{"compound": "C14 HfFe2", "space_group": "P6_3/mmc", "method": "RPBE", "net magnetic moment [μB/formula unit]": 3.22}
{"compound": "Fe3Si", "space_group": "Fm-3m", "method": "r²SCAN+D3", "net magnetic moment per f.u. [μB]": 6.4}
{"compound": "Na8CaPd", "space_group": "Cmcm", "method": "revTPSS", "magnetic moment [μB/formula unit]": 0.00}
{"compound": "KIrCd3", "space_group": "Pm-3m", "method": "r2SCAN", "total magnetic moment [μB per formula unit]": 0.00}
{"compound": "PaTe3", "space_group": "P21/m", "method": "rev-vdW-DF2", "net magnetic moment [μB per formula unit]": 0.00}
{"compound": "Sc5RuIn4", "space_group": "P4/mmm", "method": "r2SCAN", "net magnetic moment [μB/formula unit]": 0.29}
{"compound": "BiOF", "space_group": "Pnma", "method": "r2SCAN", "total magnetic moment [μB/formula unit]": 0.00}
{"compound": "MgCd2OsO6", "space_group": "P2_1/c", "method": "r2SCAN", "net moment per formula unit [μB]": 0.00}
{"compound": "ZrCoGe3", "space_group": "Pbcm", "method": "r2SCAN", "magnetic moment [μB/formula unit]": 0.00}
{"compound": "Cd4TeSe3", "space_group": "P-43m", "method": "r²SCAN+rVV10", "magnetic moment [μB per formula unit]": 0.00}
{"compound": "PdPt5Fe2", "space_group": "I4/mmm", "method": "HSEsol", "remark": "not the ground state", "total magnetic moment [μB/formula unit]": 10.44}
{"compound": "URhGa", "space_group": "P-62m", "method": "r2SCAN", "remark": "other calculations of this phase find no net moment", "total magnetic moment [μB/formula unit]": 2.19}